Within r²SCAN, monoclinic Bi1 Sb2 Sc4 Se1 (space group #10) is found to have a real part of the relative permittivity at 633 nm of 8.3 and an absorptive part ε_2 of the complex permittivity for 633 nm light of 12.
Within r2SCAN+DMFT at 600 K with a fixed double counting, cubic Cr2 Ga1 Hf3 N1 (space group #227) (double counting: fixed, bands: r2scan, kelvin: 600) is found to have a share of the density of states projected onto magnetic ions at the poorer gap edge in dynamical mean-field theory (0 if there is no gap or a wide band sets it) of 0.00 %.